With r²SCAN+U+V, we obtain for FeCO₃ (space group C2/c) an average linear-response Hubbard U (r2SCAN) of 6.52 eV and an average metal–ligand intersite Hubbard V from linear response (r2SCAN) of 0.80 eV.